Simulation summary

With r2SCAN, we obtain for MgMo2O4 (F-43m) (temperature: 300) a c-axis phonon thermal conductivity κph at room temperature (Boltzmann transport equation, r²SCAN meta-GGA) of 11.12 W/m-K. Calculations on Cs2CdSnTe4 (Fddd, No. 70) (temperature: 300) with r²SCAN+rVV10 yield a c-axis phonon thermal conductivity κph at room temperature (Boltzmann transport equation, r²SCAN meta-GGA) of 0.26 W/m-K.